{"compound": "Bi1 In2 P1", "space_group": "I4̄2d", "method": "r2SCAN+rVV10", "unit-cell volume (16 atoms) [Å³]": 496.2}
{"compound": "MgY2In", "space_group": "Immm", "method": "DFT (r2SCAN)", "cell volume V (8 atoms) [Å³]": 212.7}
{"compound": "Hf2 N2 O1", "space_group": "I4/mmm", "method": "hybrid DFT (HSE06)", "unit-cell volume (Z = 2) [Å³]": 173.1}
{"compound": "La3 Pd1", "space_group": "Pnma", "method": "DFT (r2SCAN)", "conventional cell volume (Z = 4) [Å³]": 516.3}
{"compound": "Cl2 Co1", "space_group": "P3̄m1", "method": "r2SCAN+rVV10", "unit cell volume (3 atoms) [Å³]": 61.35, "volume per atom [Å³]": 20.45}
{"compound": "TaIr2Cu", "space_group": "I4/mmm", "method": "DFT (r2SCAN)", "unit cell volume (8 atoms) [Å³]": 115.6}
{"compound": "Hg8SeTe7", "space_group": "Pmm2", "method": "PET-OMat-S+D3(BJ) (machine-learned potential)", "cell volume V [Å³]": 551.6, "number of atoms in the cell": 16, "volume per atom [Å³]": 34.47}
{"compound": "Hf1 O8 Zr3", "space_group": "P4̄2m", "method": "MACE-MPA-0 (machine-learned potential)", "cell volume V [Å³]": 139.9, "number of formula units Z": 1}